DFT results

ordered Ta₀.₅Nb₀.₅N (space group Imm2, No. 44) by PET-OMat-S (machine-learned potential) -> conventional cell volume (8 atoms) 88.24 Å³, volume per atom 11.03 Å³